We ran PET-MAD-S 1.6+D3(BJ) (machine-learned potential) on InAlGa2TeSe3 (No. 8) and found that its volume of the conventional unit cell is 438.2 Å³ and its number of atoms in the cell is 16.